Formula  Symmetry  Method  Result
rhombohedral Ba₂BiSbO₆(0001) grown on hexagonal Sc₂O₂S(0001)  -  r2SCAN+rVV10 with HSE06 band edges  valence offset (film less substrate) 0.56 eV
Cr5 Si1 (001) surface  Cmmm  r2SCAN meta-GGA  surface energy 2.2 J/m2
Mg4In2N  I41/amd  r2SCAN meta-GGA  rms displacement along one axis at 298 K (Mg) 0.102 Å; rms displacement along one axis at 298 K (In) 0.090 Å; rms displacement along one axis at 298 K (N) 0.082 Å
Ru1 Si1 Ti1  I4mm  DFT (PBEsol)  energy of formation -0.7 eV/atom